[r²SCAN] orthorhombic YSc₂AlN₄ [Cmmm, orthorhombic]: ΔHf = -1.84 eV per atom
[PET-OMat-S (machine-learned potential)] rhombohedral AlTiC₂ [R3̄m, rhombohedral]: elastic stiffness constant C44 = 78.11 GPa, Poisson's ratio (Hill) = 0.311, speed of sound (longitudinal, polycrystalline) = 8.969 km/s, polycrystalline transverse sound velocity = 4.696 km/s, θD^el = 725.5 K
[r²SCAN] cubic RbSb(BF₄)F₃ [P2₁3, cubic]: ΔHf = -2.93 eV per atom
[rev-vdW-DF2] rhombohedral CsGaBr₃ [R3̄m, rhombohedral]: cell volume per atom = 38.4 Å3/atom
[r2SCAN+rVV10] orthorhombic CaHfO₂(OH)₂ [Fdd2, orthorhombic]: bulk elastic modulus = 131 GPa
[PET-OMAD-S (machine-learned potential)] tetragonal RuTaAl₂ [I4/mmm, tetragonal], using the TiTaAl₂ cell parameters (remark: without LO-TO splitting): highest Γ-point phonon frequency = 310 cm-1
[PET-OMat-S+D3(BJ) (machine-learned potential)] BeZn2S3 [P3m1], +1% biaxial strain in the (10-10) plane: orientation-averaged phonon thermal conductivity at room temperature = 20.09 W/(m·K), κL perpendicular to c at room temperature = 21.31 W/(m·K), c-axis κ_lat at room temperature = 17.65 W/(m·K), isotropic average of the lattice thermal conductivity tensor at room temperature in the absence of isotopic disorder = 21.26 W/(m·K)
[r²SCAN] Ti6InAlN2 [Fm-3m]: density = 5.32 g/cm³, energy relative to the most stable decomposition products = 43 meV per atom, E_coh = 5.36 eV per atom, N(EF) = 0.87 per eV per atom